DFT results

* TlPdF3 (Pm-3m): HSE06 DOS near E_F (about ±0.4 eV) 0.232 states/eV per atom
* C12H12Br2Cl2CuN2 (P-1, no. 2), (001) in-plane biaxial strain of -1.5%: HSE06+D3 maximum local spin moment 0.585 μ_B